Simulation summary

DFT-HSE06 run on AgAlCd₂Se₄ (P1), ordered, space group P1, 58% unlike pairs finished: calculated E_gap = 1.05 eV
DFT-r2SCAN run on Cu₃O₂Rb (P3̄m1) finished: ⟨V_Bader⟩(Rb) = 28.5 Å3, ⟨V_Bader⟩(Cu) = 18.5 Å3, ⟨V_Bader⟩(O) = 16.4 Å3
r2SCAN+U+rVV10 shifted to the HSE06 gap run on BiBr₅Mn (C2/c) finished: RI (long-wavelength limit) = 2.16, high-frequency relative permittivity = 4.68, 589 nm refractive index = 2.36, Δn(λ → ∞) = 0.148, birefringence at a wavelength of 589 nm = 0.312, optical absorption edge at 1 μm⁻¹ (direct transitions only) = 2.63 eV
DFT-r2SCAN run on Pd₃Si (Pnma) finished: 4d-projected local density of states at the Fermi level per eV per palladium atom = 0.14, 3p-projected local density of states at the Fermi level per eV per silicon atom = 0.22
DFT-HSE06 run on Sr(SH)₂·2H₂O (C2/m) finished: calculated E_gap = 4.97 eV
DFT-r2SCAN run on Br₄Fr₂Se (I4/mmm) finished: r²SCAN energy gap without spin-orbit interaction = 2.13 eV
DFT-PBEsol run on ZrV3C2N2 (P-6m2) finished: crystal density = 6.310 g/cm^3, mean distance to the closest neighbouring atom = 2.116 Å, unit-cell parameter a = 2.906 Å, cell length c = 10.65 Å, average Zr-site bond length (6 nearest neighbors) = 2.263 Å
DFT-r2SCAN run on Ag3MoO3F3 (R3) finished: calculated Eg (nonpolar reference) = 0.82 eV
r2SCAN+rVV10 run on Br₂Cl₃IRb₆ (C2/m) finished: hull distance = 14 meV/atom, cohesive energy per atom = 3.18 eV/atom, crystal density = 3.23 g/cm^3, formation energy with SOC = -2.070 eV/atom
DFT-PBEsol run on C₂HfN₂Nb₃ (Cm) finished: bulk elastic modulus = 308 GPa
r2SCAN + spin-orbit coupling run on PSiZn (C2/m) (remark: The undoped crystal's own electrons and holes change the coefficient by 10 μV/K or more up to 10¹⁹ per cm³ at 300 K, up to 10²⁰ at 600 K and up to 10²⁰ at 900 K, and the second set's often at heavier doping and lower temperature too. Those values, of which some even have their sign reversed, hang on the overlap, and on giving electrons and holes the same relaxation time. r2SCAN can close a real gap. HSE06 gives these bands a gap of 0.37 eV) finished: intrinsic thermopower at room temperature with a scattering rate proportional to the density of states = -28 uV/K, intrinsic thermopower at 600 K with a scattering rate proportional to the density of states = -34 uV/K, intrinsic thermopower at 900 K with a scattering rate proportional to the density of states = -26 uV/K
DFT-PBEsol run on CePt4In (F-43m), +2% biaxial strain in the (001) plane, other dimensions held finished: strain energy Es = 17.34 meV/atom, average in-plane stress (σxx + σyy)/2 (tensile > 0) = 7.230 GPa
SevenNet-0 (machine-learned potential) run on CuSc₂Sn (P4/mmm) (remark: doubtful: it relaxed to a cell whose proportions differ from the given one's by over 8%) finished: lowest optical-branch frequency at the BZ center (negative for an imaginary mode) = 58.88 cm-1
DFT-HSE06 run on AlAs₂GaSZn (P3m1) finished: mean atomic volume = 22.0 Å³/atom
HSE06+D3 run on PtSSe (Pm) finished: mean atomic volume = 19.7 Å³/atom
DFT-PBEsol run on Ag₃CdPd₄ (I4/mmm) finished: heat of formation = -0.15 eV/atom
r2SCAN + spin-orbit coupling run on hexagonal Rb₃Sb, electrons in the conduction band (remark: The undoped crystal's own electrons and holes change the coefficient by 10 μV/K or more up to 10¹⁸ per cm³ at 600 K and up to 10¹⁹ at 900 K, and the second set's often at heavier doping and lower temperature too. Those values hang on the gap, and on giving electrons and holes the same relaxation time. r2SCAN usually makes a gap too narrow. HSE06 gives these bands a gap of 0.59 eV) finished: thermoelectric power (TEP) at room temperature with doping of 1e+18 per cubic centimetre = -265 uV/K, thermoelectric power (TEP) at room temperature with doping of 1e+19 per cubic centimetre = -103 uV/K, thermoelectric power (TEP) at room temperature with doping of 1e+20 per cubic centimetre = -31 uV/K
r2SCAN + spin-orbit coupling run on elpasolite-type AgCs₂F₆In finished: valence-band spin splitting = 0.00 meV, VB spin-splitting coefficient α = 0.00 eV Å, SOC-induced conduction-band spin splitting = 0.00 meV, spin-splitting parameter α of the conduction band = 0.00 eV Å
r2SCAN+U+rVV10 shifted to the HSE06 gap run on Cl₅CoKPb (C2/c) finished: optical absorption edge at 1 μm⁻¹ (direct transitions only) = 4.08 eV, calculated onset energy in excess of the band gap Eg = 0.05 eV, optical absorption edge at 10 μm⁻¹ (direct transitions only) = 5.43 eV, direct absorption coefficient at 589 nm = 0.00 per μm, η_max of an ideal 0.5 μm thick solar cell (direct transitions only) = 0.0 %
SevenNet-0 (machine-learned potential) run on BaInPd (P6̄2m), (101̄0) slab, 13.4 Å thick film finished: surface energy γ = 0.30 J/m²
DFT-r2SCAN run on AlTiV (C2/m) finished: principal EFG component Vzz at the Ti site = -2.53 ×10²¹ V/m², η of the EFG at Ti = 0.05, Ti NQCC (absolute value) = 15.1 MHz, highest NQR transition frequency for Ti = 3.24 MHz, principal EFG component Vzz at the V site = -2.34 ×10²¹ V/m², η of the EFG at V = 0.73
N12 run on CuNi₃Y₂ (P6₃/mmc), (101̄0) slab, 4.4 Å thick film finished: density of states within about 0.2 eV of the Fermi energy = 0.872 states/eV per atom
HSEsol run on Ti2ZrVGe2 (P-4m2), -1.5% biaxial strain in the (001) plane, other dimensions held (remark: without LO-TO splitting) finished: highest optical phonon frequency at Γ = 363 cm-1
r2SCAN with HSE06 band edges run on LaOS (Cmce), S vacancy, in the growth that favours it most finished: formation energy at the VBM for charge state 0 = 0.68 eV, formation energy at the VBM for charge state -1 = 2.33 eV, formation energy at the VBM for charge state -2 = 4.20 eV